Simulation summary

the monoclinic CaCrF$_5$(001) surface in C2/c, no. 15 (top layer a half layer of CaF, then F, from the bulk band edges) was studied in r2SCAN+U, where its surface ionization energy equals 7.11 eV.
Within hybrid DFT (HSE06), the (203) surface of YZr4O9 in P1 (ending in Zr2O4 over YZrO3, from the bulk band edges) is found to have a surface ionization energy of 2.81 eV.
Within hybrid DFT (HSE06), the hexagonal Ba$_3$InCl$_3$F$_6$(31$\bar{4}$0) surface in P6$_3$/m, no. 176 (top layer 2 Cl, then BaCl (out of BaClF$_6$), 2 F (out of BaClF$_6$), Ba, Ba, In, 2 Cl, BaClF$_4$ (out of BaClF$_6$), 6 F (out of BaClF$_6$) and Ba, from the bulk band edges) is found to have a surface ionization energy of 7.52 eV.
Within hybrid DFT (HSE06), the (100) surface of Ca2NbMoO6 in C2/m (ending in Ca2O2 over 2 O, from the bulk band edges) is found to have a surface ionization energy of 2.81 eV.
Within DFT (r2SCAN), the tetragonal Pb$_2$OF$_2$(100) surface in P4$_2$/nmc, no. 137 (12.3 Å film) is found to have a surface ionization energy of 6.59 eV.
Within DFT-LDA, the orthorhombic InAlAsSb(100) surface in Pmn2$_1$, no. 31 (19.5 Å film) is found to have a surface ionization energy of 5.05 eV.
Within r2SCAN+rVV10, the (110) surface of NaNO3 in P21/m is found to have a surface ionization energy of 6.95 eV.
Within r2SCAN+rVV10, the trigonal SrMg$_2$As$_2$(10$\bar{1}$2) surface in P$\bar{3}$m1, no. 164 (top layer a half layer of Sr, then Mg, from the bulk band edges) is found to have a surface ionization energy of 3.52 eV.
the monoclinic Ta$_2$Se$_3$(110) surface in P2$_1$/m, no. 11 (5.9 Å film) was studied in GAM, where its surface ionization energy equals 4.16 eV.
the monoclinic KAl$_2$NbO$_6$(001) surface in C2/c, no. 15 (8.5 Å film) was studied in HISS+SOC, where its surface ionization energy equals 7.74 eV.
Within DFT (r2SCAN), the tetragonal Mg$_2$CdZnS$_4$(101) surface in I$\bar{4}$2m, no. 121 (top layer a half layer of S, then Cd, from the bulk band edges) is found to have a surface ionization energy of 6.09 eV.
the orthorhombic BaMgSi(101) surface in Pnma, no. 62 (top layer Ba, then BaSi, from the bulk band edges) was studied in DFT (r2SCAN), where its surface ionization energy equals 2.18 eV.
the tetragonal Rb$_2$KScF$_6$(001) surface in I4/m, no. 87 (top layer a half layer of Rb, then F, from the bulk band edges) was studied in hybrid DFT (HSE06), where its surface ionization energy equals 7.92 eV.
the tetragonal Li$_3$CuO$_3$(101) surface in P4$_2$/mnm, no. 136 was studied in r2SCAN+rVV10, where its surface ionization energy equals 4.83 eV.
Within r2SCAN+rVV10, the orthorhombic Ba$_3$TaAs$_3$O(011) surface in Pnma, no. 62 (top layer BaAs, then BaAs and TaO, from the bulk band edges) is found to have a surface ionization energy of 3.62 eV.
C4H6AgN3 (110) in #122 (top layer H, then H, half a plane of C, H, N, C, H, CN, half a plane of C, NH, AgH and H, from the bulk band edges) was studied in hybrid DFT (HSE06), where its surface ionization energy equals 6.45 eV.